Computed values

We ran rev-vdW-DF2 on TaMo3S5Se3 (P3m1) (remark: doubtful) and found that its total magnetic moment is 0.18 μB/formula unit.
We ran DFT-r2SCAN on VFeGe (F-43m) and found that its magnetic moment is 0.92 μB per formula unit.
We ran DFT-PBE on Ge1 Li1 Lu1 Pt1 (F-43m, no. 216) and found that its total magnetization is 0.00 μB per formula unit.
We ran r²SCAN+rVV10 on Bi1 Sc2 (P4/nmm, no. 129) (remark: the magnetic order is undecided) and found that its net magnetic moment is 0.46 μB/formula unit.
When Ca1 I1 Mg1 P1 (P-3m1, no. 164) is calculated with DFT-HSE06, the magnetic moment per formula unit is 0.00 μB.
When As6 Sn5 Sr4 (P3m1, no. 156) is calculated with r²SCAN+rVV10, the total magnetization is 0.00 μB per formula unit.
We ran DFT-r2SCAN on Co1 Ni1 (R-3m, no. 166) and found that its magnetic moment is 2.5 μB/formula unit.
When Al2 Cu2 Mg1 Te5 (Cm, no. 8) is calculated with DFT-r2SCAN, the net moment m per formula unit is 0.00 μB.
We ran r²SCAN+U on Ba1 Ni1 O6 Pu1 (P2₁/c, no. 14) and found that its magnetic moment per formula unit is 1.00 μB.
When Co2 Ni4 O11 U2 (I4/mmm, no. 139) is calculated with r²SCAN+U, the magnetic moment is 0.00 μB per formula unit.
When Hf1 S4 V1 (P2/m, no. 10) is calculated with vdW-DF-C09, the total magnetic moment is 1.00 μB/formula unit.
When K2HfRuO6 (Fm-3m) is calculated with DFT-HSE06 (remark: another spin order may be lower), the magnetic moment is 2.0 μB/formula unit.